Calculated properties

Q: What does PET-OMat-S (machine-learned potential) give for the Ru-Cu-Al compound RuCu3Al5 (I-4m2)?
A: The unit cell volume (Z = 2) is 283.1 Å³ and the volume per atom is 15.73 Å³.

Q: What does PBEsol give for the zirconium rhenium silicide ZrReSi (P-62m)?
A: The unit cell volume is 141.7 Å³ and the number of formula units Z is 3.

Task: estimate the PET-OMat-S (machine-learned potential) result for L12 Ni3Pd.
Answer: cell volume V 47.99 Å³ and number of formula units Z 1

Task: estimate the r2SCAN result for the Ni-Sn compound Ni3Sn (Pmmn).
Answer: cell volume V 100.2 Å³ and number of formula units Z 2

Q: What does r2SCAN+D3(BJ) give for Se4SiSn (P-1)?
A: The unit cell volume is 143.8 Å³ and the number of formula units Z is 1.

Q: What does r2SCAN+rVV10 give for the calcium yttrium oxide Ca2YO3 (I4/mmm)?
A: The unit cell volume is 162.8 Å³ and the number of formula units Z is 2.

Task: estimate the RPBE result for B2 RuZr (Pm-3m).
Answer: unit cell volume 35.43 Å³ and number of formula units Z 1

Task: estimate the r2SCAN+rVV10 result for the potassium antimonide KSb2 (C2/m).
Answer: unit-cell volume 451.3 Å³, number of formula units Z 4 and volume per atom 37.61 Å³

Task: estimate the PET-MAD-S 1.6 (machine-learned potential) result for NaBBr4 (Cmcm).
Answer: cell volume (Z = 4) 742.6 Å³ and volume per atom 30.94 Å³

Task: estimate the HSE06+D3 result for ZrS2 (P63mc).
Answer: cell volume (Z = 2) 140.9 Å³ and volume per atom 23.49 Å³

Q: What does r2SCAN give for B3C3Na2 (P63/mcm)?
A: The cell volume is 167.7 Å³ and the number of formula units Z is 2.

Task: estimate the PBE result for the Co-Rh-Al compound Co3RhAl4 (Im-3m).
Answer: volume of the conventional unit cell 194.4 Å³ and number of atoms in the cell 16

Task: estimate the PET-OMAD-S (machine-learned potential) result for 3R β-CuCNS (R3m).
Answer: unit cell volume (hexagonal axes) 199.1 Å³ and number of atoms in the cell 12

Q: What does r2SCAN give for Cd3Se2Te (Cc)?
A: The unit cell volume is 740.6 Å³ and the number of atoms in the cell is 24.

Q: What does HSE06 give for CdHgS3SeZn2 (Amm2)?
A: The conventional cell volume is 375.7 Å³, the number of atoms in the cell is 16 and the volume per atom is 23.48 Å³.

Q: What does HSE12s give for the yttrium zirconium lead antimonide Y4Zr4PbSb3 (I4mm)?
A: The volume of the unit cell (Z = 2) is 617.3 Å³.

Q: What does mBEEF give for the zirconium platinum antimonide ZrPt5Sb (P4/mmm)?
A: The cell volume V is 119.8 Å³, the number of atoms in the cell is 7 and the volume per atom is 17.11 Å³.

Task: estimate the r2SCAN result for the Mn-Ga-Al compound MnGaAl (P4/nmm).
Answer: cell volume 89.34 Å³ and number of formula units Z 2

Task: estimate the PET-MAD-S 1.6 (machine-learned potential) result for the strontium lead selenide SrPbSe2 (R-3m).
Answer: unit cell volume (hexagonal axes) 363.2 Å³, number of formula units Z 3 and volume per atom 30.26 Å³

Q: What does PET-OMat-S+D3(BJ) (machine-learned potential) give for the scandium gallium aluminum nitride Sc2GaAlN4 (P4/mmm)?
A: The unit-cell volume is 82.00 Å³ and the number of formula units Z is 1.

Task: estimate the r2SCAN-L result for the Mn-Fe-Pd compound MnFePd2 (I4/mmm) (remark: not the ground state).
Answer: conventional cell volume 117.3 Å³, number of atoms in the cell 8 and volume per atom 14.66 Å³

Task: estimate the MACE-MPA-0 (machine-learned potential) result for the magnesium scandium oxide Mg2Sc6O (Fm-3m).
Answer: unit cell volume (Z = 4) 760.0 Å³

Task: estimate the r2SCAN result for the vanadium tungsten boride V3W3B8 (Pmm2).
Answer: unit cell volume 127.1 Å³ and number of formula units Z 1

Q: What does PET-OMat-S (machine-learned potential) give for the Fe-Pt-Ni compound FePt3Ni3 (R3m)?
A: The volume of the conventional unit cell (hexagonal axes, Z = 3) is 279.8 Å³.